DFT results

compound	space group	theory	result
tetragonal NaAgGa2Se4	I-42m	GGA-PBEsol	conventional cell volume (16 atoms) 406.1 Å³; volume per atom 25.38 Å³
trigonal Sn2GeSe3	P-3m1	GGA-PBEsol	volume of the unit cell 153.3 Å³; number of atoms in the cell 6
orthorhombic Hf3Bi2Sb	Cmcm	MACE-MPA-0 (machine-learned potential)	unit cell volume (Z = 4) 577.1 Å³; volume per atom 24.05 Å³
tetragonal Y2Os5P2	P4/mmm	r²SCAN	conventional cell volume (Z = 1) 145.5 Å³; volume per atom 16.17 Å³
Ag	-	GGA-PBE	cell volume (4 atoms) 71.31 Å³
spinel CdIn2O4	-	GGA-PBEsol	cell volume V (Z = 8) 792.8 Å³
monoclinic Ir3Pd13Sb16	P2/m	r²SCAN	unit-cell volume (32 atoms) 653.8 Å³; volume per atom 20.43 Å³
Mg2CdZn3O6	P3m1	MACE-MPA-0 (machine-learned potential)	conventional cell volume 126.4 Å³; number of atoms in the cell 12